Computed values

Task: estimate the r2SCAN with HSE06's shift result for As–Sb–Te glass (16 at.% As, 44 at.% Sb and 40 at.% Te) (remark: a learned potential made the glass).
Answer: optical constant n at 1550 nm 5.407